TASK gives tetragonal Mn$_{3}$FePt$_{4}$ [P4/mmm, No. 123] (remark: not the ground state) a total spin moment of 17.47 μB per formula unit.
WC predicts that TiMoFe2 [P4/mmm] (remark: another spin order may be lower) has a total spin moment of 1.81 μB per formula unit.
r²SCAN predicts that hexagonal AlHf$_{4}$N$_{3}$ [P6$_{3}$/mmc, No. 194] has a total spin moment of 0.00 μB per formula unit.
r²SCAN predicts that HfAu4 [I4/m] has a total spin moment of 0.00 μB per formula unit.
GGA-PBEsol predicts that orthorhombic CuNiCl$_{4}$ [Cmmm, No. 65] (remark: another spin order may be lower) has a total spin moment of 1.08 μB per formula unit.
r2SCAN+rVV10 gives rhombohedral GaSiAsO$_{5}$ [R3, No. 146] a total spin moment of 0.00 μB per formula unit.
r2SCAN+rVV10 predicts that rhombohedral KSb$_{2}$O$_{3}$Br [R3m, No. 160] has a total spin moment of 0.00 μB per formula unit.
r²SCAN predicts that tetragonal Cr$_{4}$Fe$_{2}$PtNi$_{3}$ [P4mm, No. 99] (remark: doubtful: it relaxed to a cell whose proportions differ from the given one's by over 8%; another spin order may be lower) has a total spin moment of 10.93 μB per formula unit.
r2SCAN+rVV10 predicts that tetragonal Li$_{2}$MgGeTe$_{4}$ [I$\bar{4}$2m, No. 121] has a total spin moment of 0.00 μB per formula unit.
GGA-PBEsol gives rhombohedral Zr$_{2}$Nb$_{4}$Mn$_{7}$ [R$\bar{3}$m, No. 166] a total spin moment of 0.00 μB per formula unit.
GGA-PBEsol predicts that tetragonal TiMoWO$_{9}$ [P4mm, No. 99] (remark: doubtful: two programs disagree under PBEsol; another spin order may be lower) has a total spin moment of 1.91 μB per formula unit.
HSE gives monoclinic Mn$_{7}$FePd$_{6}$Ni$_{2}$ [C2, No. 5] (remark: not the ground state) a total spin moment of 36.44 μB per formula unit.
r²SCAN predicts that Rb2Ti(IO3)6 [R-3] has a total spin moment of 0.00 μB per formula unit.
GGA-PBEsol gives tetragonal NbCo$_{4}$Ge$_{3}$ [I4/mmm, No. 139] (remark: another spin order may be lower) a total spin moment of 2.39 μB per formula unit.
PBEsol+SOC gives tetragonal GdAuOSe [P4/nmm, No. 129] (remark: another spin order may be lower) a total spin moment of 6.95 μB per formula unit.
r²SCAN gives Li2BaAgCuSe3 [Cmcm] a total spin moment of 0.00 μB per formula unit.